Computed values

Crystal, Space group, Method, Result
Ti4MgS7, "P-3m1, No. 164", r²SCAN+rVV10, "spin polarisation of the current, negative for the minority spin 0.00 %; root-mean-square Fermi velocity 2.18 10⁵ m/s; lowest plasma frequency of any direction 0.01 eV; resistivity times mean free path 44.7 10⁻¹⁶ Ω m²; resistivity times mean free path, along the best axis 29.8 10⁻¹⁶ Ω m²; plasma frequency along a 1.95 eV"
Zn3Ni12Mo, "P4/mmm, No. 123", DFT (r2SCAN), "spin polarisation of the current, negative for the minority spin 0.00 %; lowest plasma frequency of any direction 1.21 eV; highest plasma frequency of any direction 3.02 eV; resistivity times mean free path 18.3 10⁻¹⁶ Ω m²; resistivity times mean free path, along the best axis 13.0 10⁻¹⁶ Ω m²; resistivity times mean free path, along the worst axis 100.3 10⁻¹⁶ Ω m²"